{"compound": "HfMoN2", "space_group": "P-6m2, No. 187", "method": "DFT (LDA)", "unit cell volume (Z = 1) [Å³]": 41.28}
{"compound": "ScBr2I", "space_group": "C2/m, No. 12", "method": "sX-LDA", "unit cell volume (Z = 4) [Å³]": 509.6}
{"compound": "Nb3Mn4RuC2", "space_group": "P4/mbm, No. 127", "method": "DFT-PBE", "unit cell volume (20 atoms) [Å³]": 239.2, "volume per atom [Å³]": 11.96}
{"compound": "HfNbTi2O8", "space_group": "P-4m2, No. 115", "method": "MACE-MPA-0 (machine-learned potential)", "unit cell volume (12 atoms) [Å³]": 128.6, "volume per atom [Å³]": 10.72}
{"compound": "Au2CdSiSeS2Te", "space_group": "Cm, No. 8", "method": "DFT-PBEsol", "remark": "doubtful: it relaxed to a cell whose proportions differ from the given one's by over 8%", "unit cell volume [Å³]": 374.7, "number of formula units Z": 2}
{"compound": "ScTi2Ga2", "space_group": "P4/mbm, No. 127", "method": "DFT (r2SCAN)", "unit cell volume [Å³]": 177.6, "number of formula units Z": 2, "volume per atom [Å³]": 17.76}
{"compound": "ordered Hf0.5Ti0.5S2", "space_group": "Pmn21, No. 31", "method": "PET-OMat-S (machine-learned potential)", "unit cell volume [Å³]": 271.4, "number of atoms in the cell": 12}
{"compound": "Co2Pt", "space_group": "Cmcm, No. 63", "method": "DFT (LDA)", "unit cell volume [Å³]": 141.3, "number of formula units Z": 4}
{"compound": "La2Te2S", "space_group": "Pnma, No. 62", "method": "r2SCAN+rVV10", "unit cell volume (20 atoms) [Å³]": 635.2, "volume per atom [Å³]": 31.76}
{"compound": "Sc3In2N5", "space_group": "Immm, No. 71", "method": "DFT-PBE", "unit cell volume [Å³]": 241.7, "number of formula units Z": 2, "volume per atom [Å³]": 12.09}
{"compound": "mullite-type Bi2Fe4O9", "method": "optB88-vdW", "unit cell volume (30 atoms) [Å³]": 408.6}
{"compound": "Ga7P4Sb3", "space_group": "R3", "method": "PET-OMAD-S (machine-learned potential)", "unit cell volume (hexagonal axes) [Å³]": 975.8, "number of atoms in the cell": 42, "volume per atom [Å³]": 23.23}
{"compound": "Ba2MgF6", "space_group": "I4/mmm", "method": "PET-MAD-S 1.6+D3(BJ) (machine-learned potential)", "unit cell volume [Å³]": 262.0, "number of atoms in the cell": 18, "volume per atom [Å³]": 14.55}
{"compound": "Li3SbSe2Te2", "space_group": "Cmm2, No. 35", "method": "DFT-PBEsol", "unit cell volume (Z = 2) [Å³]": 535.2}
{"compound": "Ag2BaFeV2O8", "space_group": "P-3m1, No. 164", "method": "MACE-MPA-0 (machine-learned potential)", "unit cell volume (Z = 1) [Å³]": 205.0}
{"compound": "BaPt5", "space_group": "P6/mmm, No. 191", "method": "DFT (r2SCAN)", "unit cell volume [Å³]": 116.2, "number of atoms in the cell": 6}
{"compound": "CdAgCu", "space_group": "I4mm, No. 107", "method": "HISS+SOC", "unit cell volume [Å³]": 99.81, "number of formula units Z": 2, "volume per atom [Å³]": 16.64}
{"compound": "CoSbS3", "space_group": "C2/m, No. 12", "method": "rev-vdW-DF2", "unit cell volume (20 atoms) [Å³]": 395.8}
{"compound": "Ti4WCo3", "space_group": "P4/mmm, No. 123", "method": "PET-OMat-S (machine-learned potential)", "unit cell volume [Å³]": 111.6, "number of atoms in the cell": 8, "volume per atom [Å³]": 13.94}
{"compound": "Cs2RbTaS2Se2", "space_group": "Ccc2, No. 37", "method": "DFT-PBEsol", "unit cell volume (Z = 4) [Å³]": 1162}
{"compound": "PtSn4", "space_group": "Ccce, No. 68", "method": "rev-vdW-DF2", "unit cell volume (Z = 4) [Å³]": 509.8}
{"compound": "MoPtNi", "space_group": "Imm2, No. 44", "method": "MACE-MPA-0 (machine-learned potential)", "unit cell volume (Z = 2) [Å³]": 84.12, "volume per atom [Å³]": 14.02}
{"compound": "Cs2CeNp3O12", "space_group": "R-3m", "method": "r2SCAN+U", "unit cell volume (hexagonal axes) [Å³]": 1037, "number of atoms in the cell": 54, "volume per atom [Å³]": 19.21}
{"compound": "LaPtPdIn", "space_group": "P63mc, No. 186", "method": "PET-OMAD-S (machine-learned potential)", "unit cell volume (Z = 2) [Å³]": 172.9, "volume per atom [Å³]": 21.62}
{"compound": "Cu2Te", "space_group": "Fm-3m, No. 225", "method": "DFT (r2SCAN)", "unit cell volume [Å³]": 229.0, "number of atoms in the cell": 12, "volume per atom [Å³]": 19.08}
{"compound": "half-Heusler MnPdTe", "method": "r2SCAN+rVV10", "unit cell volume (12 atoms) [Å³]": 248.6}
{"compound": "SnIrS4", "space_group": "C2/m", "method": "r2SCAN+rVV10", "unit cell volume [Å³]": 591.6, "number of atoms in the cell": 24, "volume per atom [Å³]": 24.65}
{"compound": "BaBi2Nb2O9", "space_group": "Fmm2, No. 42", "method": "hybrid DFT (HSE06)", "unit cell volume [Å³]": 1620, "number of formula units Z": 8}
{"compound": "PbTm2S4", "space_group": "Pnma, No. 62", "method": "DFT (r2SCAN)", "unit cell volume [Å³]": 667.0, "number of formula units Z": 4, "volume per atom [Å³]": 23.82}
{"compound": "Cd3BiClI2", "space_group": "Pm, No. 6", "method": "DFT-PBEsol", "unit cell volume [Å³]": 270.4, "number of atoms in the cell": 7, "volume per atom [Å³]": 38.63}
{"compound": "Zr2CoGe", "space_group": "P21/m, No. 11", "method": "MS0", "unit cell volume [Å³]": 140.3, "number of atoms in the cell": 8, "volume per atom [Å³]": 17.54}
{"compound": "MnP2S6", "space_group": "C2/c", "method": "DFT (r2SCAN)", "unit cell volume [Å³]": 817.9, "number of atoms in the cell": 36, "volume per atom [Å³]": 22.72}